{"compound": "Pt2AuZn4", "space_group": "Cmmm", "method": "DFT-r2SCAN", "cell volume (14 atoms) [Å³]": 221.5}
{"compound": "InIrSe3", "space_group": "R-3", "method": "r2SCAN+rVV10", "volume of the unit cell (hexagonal axes, Z = 6) [Å³]": 732.0}
{"compound": "Ag4AuBa2Ga3", "space_group": "P-4m2", "method": "DFT-r2SCAN", "unit-cell volume [Å³]": 237.8, "number of formula units Z": 1}
{"compound": "CoNi4Pt3W4", "space_group": "Pmm2", "method": "DFT-r2SCAN", "unit-cell volume [Å³]": 161.0, "number of formula units Z": 1}
{"compound": "CrGeTm", "space_group": "Pnma", "method": "DFT-r2SCAN", "cell volume [Å³]": 468.2, "number of formula units Z": 8}
{"compound": "AgF3Fe", "space_group": "Cmmm", "method": "r2SCAN+U", "unit-cell volume [Å³]": 133.1, "number of formula units Z": 2, "volume per atom [Å³]": 13.31}
{"compound": "B8NbV7", "space_group": "C2", "method": "PET-MAD-S 1.6 (machine-learned potential)", "unit cell volume (32 atoms) [Å³]": 298.6, "volume per atom [Å³]": 9.330}
{"compound": "BaIrSi", "space_group": "P4/nmm", "method": "r2SCAN+rVV10", "unit cell volume (6 atoms) [Å³]": 165.5}
{"compound": "Ni2Pd2W", "space_group": "Cm", "method": "r2SCAN+rVV10", "volume of the conventional unit cell (Z = 2) [Å³]": 130.4}
{"compound": "barium tungstate (BaWO4)", "space_group": "I41/amd", "method": "DFT-HSE06", "unit-cell volume [Å³]": 464.8, "number of formula units Z": 4}
{"compound": "BaFO2Sc", "space_group": "P4/mmm", "method": "r2SCAN+rVV10", "cell volume V (5 atoms) [Å³]": 71.81, "volume per atom [Å³]": 14.36}
{"compound": "Al2Au2Zr", "space_group": "F-43m", "method": "DFT-r2SCAN", "cell volume [Å³]": 2088, "number of formula units Z": 24, "volume per atom [Å³]": 17.40}
{"compound": "AlCo4Ti5", "space_group": "P4/mmm", "method": "SevenNet-l3i5 (machine-learned potential)", "conventional cell volume (Z = 1) [Å³]": 137.2}
{"compound": "La2S3", "space_group": "R-3c", "method": "B3LYP", "unit cell volume (hexagonal axes, 30 atoms) [Å³]": 924.1}
{"compound": "N5ScTi4", "space_group": "R-3m", "method": "DFT-r2SCAN", "volume of the unit cell (hexagonal axes, Z = 3) [Å³]": 294.0, "volume per atom [Å³]": 9.800}
{"compound": "Br4NaTl3", "space_group": "Cmmm", "method": "MACE-MPA-0 (machine-learned potential)", "unit cell volume (Z = 2) [Å³]": 580.3}
{"compound": "GaInTe2", "space_group": "P-3m1", "method": "PBEsol+D3", "unit-cell volume [Å³]": 250.9, "number of formula units Z": 2}
{"compound": "ordered Sn0.5Ge0.5", "space_group": "Imm2", "method": "DFT-r2SCAN", "volume of the conventional unit cell (12 atoms) [Å³]": 346.0}
{"compound": "Mg2TiSiO6", "space_group": "R3", "method": "SevenNet-l3i5+D3(BJ) (machine-learned potential)", "unit cell volume (hexagonal axes) [Å³]": 287.2, "number of atoms in the cell": 30}
{"compound": "alpha-quartz beryllium fluoride", "method": "DFT (LDA)", "volume of the unit cell (Z = 3) [Å³]": 91.56}
{"compound": "Os3Re9Ru2W", "space_group": "P-62m", "method": "DFT-r2SCAN", "volume of the unit cell (30 atoms) [Å³]": 434.4}
{"compound": "CuBiO2", "space_group": "C2/m", "method": "DFT-PBEsol", "unit cell volume (Z = 4) [Å³]": 269.4, "volume per atom [Å³]": 16.84}
{"compound": "CIn2Pb5Zr2", "space_group": "P-3m1", "method": "DFT-r2SCAN", "cell volume [Å³]": 253.8, "number of atoms in the cell": 10}
{"compound": "AlFeO6Sr2", "space_group": "P4/mmm", "method": "r2SCAN+U", "unit cell volume [Å³]": 110.7, "number of atoms in the cell": 10}
{"compound": "FeMoP", "space_group": "Pnma", "method": "DFT-PBE", "volume of the unit cell (Z = 4) [Å³]": 145.6}
{"compound": "Tl3In2P3S3", "space_group": "Pmm2", "method": "PET-OMat-S (machine-learned potential)", "conventional cell volume [Å³]": 319.6, "number of atoms in the cell": 11}
{"compound": "FeRh2Sn", "space_group": "I4/mmm", "method": "HSE06+D3", "cell volume (8 atoms) [Å³]": 114.8}
{"compound": "Cr3HfN4", "space_group": "Pm-3m", "method": "MACE-MPA-0 (machine-learned potential)", "remark": "not the ground state", "volume of the unit cell (8 atoms) [Å³]": 77.86}
{"compound": "FeGa2", "space_group": "Fddd", "method": "PET-MAD-S 1.6 (machine-learned potential)", "unit cell volume (24 atoms) [Å³]": 305.2}
{"compound": "Ag2Cl3Rb", "space_group": "Immm", "method": "r2SCAN+D3(BJ)", "cell volume V (Z = 2) [Å³]": 310.7}
{"compound": "Ge2Sn3", "space_group": "Imma", "method": "GFN1-xTB (tight binding)", "unit cell volume [Å³]": 589.4, "number of formula units Z": 4}
{"compound": "Ni2Te2Y5", "space_group": "Cmcm", "method": "DFT-PBE", "cell volume V (Z = 4) [Å³]": 902.9}